Formula	Space group	Method	Result
Ge2 Hf1 O8 Sn1	Imm2	r2SCAN	unit cell volume 260.7 Å³; number of formula units Z 2
S4 Sc2 Zr1	I4/mmm	r2SCAN	unit cell volume (Z = 2) 274.0 Å³
Al1 Au1 Ni2	P4/mmm	r2SCAN	unit cell volume 51.16 Å³; number of atoms in the cell 4
Ga1 Ge2 Ru8	Immm	r2SCAN	unit cell volume 307.4 Å³; number of formula units Z 2
Co2 Fe1 Rh1	I-4m2	PET-OMat-S (machine-learned potential)	unit cell volume (8 atoms) 96.75 Å³; volume per atom 12.09 Å³
TlBiO2	C2/c	HSE06+D3	unit cell volume (Z = 4) 318.2 Å³
A15 Nb3In	-	PET-OMat-S (machine-learned potential)	unit cell volume (8 atoms) 151.9 Å³
Ba4 O10 Si3	I4/mmm	r2SCAN	unit cell volume 412.8 Å³; number of atoms in the cell 34; volume per atom 12.14 Å³
Cu2 In2 Mg1 S5	Cm	HSE06	unit cell volume 436.0 Å³; number of atoms in the cell 20
Br2 S2 V1	C2/m	r2SCAN+rVV10	unit cell volume 464.6 Å³; number of atoms in the cell 20
Sc6Pd2Ga3Sn	I4mm	r2SCAN	unit cell volume 460.0 Å³; number of formula units Z 2
Au2 Ga1 Y3	P4/mmm	r2SCAN+D3(BJ)	unit cell volume (Z = 1) 135.5 Å³
Cu1 O2 Tl1	R-3m	MACE-MPA-0 (machine-learned potential)	unit cell volume (hexagonal axes, 12 atoms) 192.1 Å³
Ba1 P2 Pt2	I4/mmm	r2SCAN	unit cell volume 208.2 Å³; number of atoms in the cell 10
H3 Mo3 N1	R-3m	BEEF-vdW	unit cell volume (hexagonal axes, Z = 6) 375.5 Å³; volume per atom 8.940 Å³
Ge1 Pt1 S1	Pmn2_1	r2SCAN	unit cell volume 106.0 Å³; number of formula units Z 2
orthorhombic strontium metaplumbate	-	LDA	unit cell volume (20 atoms) 291.0 Å³; volume per atom 14.55 Å³
CaAuSb	P63mc	r2SCAN+rVV10	unit cell volume (6 atoms) 146.3 Å³
Mg3ZnSe4	R-3m	PBEsol	unit cell volume (hexagonal axes, 24 atoms) 473.8 Å³
Al4 Ga3 P7	I-4m2	PET-MAD-S 1.6+D3(BJ) (machine-learned potential)	unit cell volume 563.1 Å³; number of formula units Z 2
GdOF	P4/nmm	PBEsol	unit cell volume 72.06 Å³; number of atoms in the cell 6
Cu2 Ni1 Pd9	P4/mmm	r2SCAN	unit cell volume 169.3 Å³; number of atoms in the cell 12
As25 Ga27 N2	P1	r2SCAN	unit cell volume (54 atoms) 1171 Å³
Co1 Pd1 Si2 Zr1	F222	HISS	unit cell volume 284.1 Å³; number of atoms in the cell 20
Ag6 As1 P1 S8	Pm	CHGNet 0.3.0 (machine-learned potential)	unit cell volume (16 atoms) 368.0 Å³; volume per atom 23.00 Å³
Ge1 Sc4 Te3	Cmmm	r2SCAN	unit cell volume 391.8 Å³; number of formula units Z 2
Ba1 In1 Pd2 Sn1	P4/nmm	r2SCAN	unit cell volume (Z = 2) 246.6 Å³
LaScO3 (lanthanum scandium oxide)	P2_1/m	PBEsol	unit cell volume (Z = 2) 155.8 Å³; volume per atom 15.58 Å³
LaLuO3 (lanthanum lutetium oxide)	R-3c	r2SCAN	unit cell volume (hexagonal axes) 443.9 Å³; number of atoms in the cell 30
Cd1 F6 Mg3 O2	R-3	r2SCAN+rVV10	unit cell volume (hexagonal axes, 36 atoms) 381.6 Å³; volume per atom 10.60 Å³
TlGaSeTe	R3m	PBE+D3(BJ)	unit cell volume (hexagonal axes, Z = 3) 360.5 Å³
BaIrRh2In4	C2/m	HSE06	unit cell volume 361.5 Å³; number of atoms in the cell 16